Computed values

Within r2SCAN+rVV10, CrRbS₄Sn (space group Pm, monoclinic) is found to have a size of the Cr NMR quadrupolar coupling CQ of 1.83 MHz, a highest Cr NQR frequency of 0.926 MHz, a principal component of the electric field gradient at the tin site of -2.26 ×10²¹ V/m² and an EFG asymmetry (Sn) of 0.39.
F₅TlZr (space group P2₁/c, monoclinic) was studied in DFT-r2SCAN, where its upper limit of the phonon spectrum equals 616 cm⁻¹, its phonon band center equals 247 cm⁻¹, its Debye temperature θD from the average phonon frequency equals 474 K, its widest phononic band gap equals 12 cm⁻¹, its vibrational zero-point energy equals 46.0 meV per atom and its constant-volume specific heat capacity at 298 K equals 0.385 kJ/(kg K).
B₂NTi₂ (space group R-3m, rhombohedral) was studied in DFT-r2SCAN, where its density ρ equals 4.88 g/cm³, its formation energy with respect to competing phases equals 72 meV per atom, its energy of cohesion equals 6.68 eV per atom and its density of states at the Fermi energy equals 0.34 per eV per atom.
SrBe2N2 (space group I4/mcm) was studied in r2SCAN+rVV10, where its magnetic moment per atom equals 0.00 μB/atom.